Calculated properties

| Formula | Symmetry | Functional | Ti–Rh nearest-neighbor distance [Å] | Zr–Rh nearest-neighbor distance [Å] |
|---|---|---|---|---|
| ZrTi2Rh | Immm, #71 | r2SCAN | 2.76 | 2.76 |